Simulation summary

Tb2GeB2O8 (space group Pbcn, orthorhombic), at 300 K by r²SCAN -> upper cut-off frequency enclosing 50% of the integrated spectral thermal conductivity κ(ω) 59 1/cm, upper cut-off frequency enclosing 90% of the integrated spectral thermal conductivity κ(ω) 253 1/cm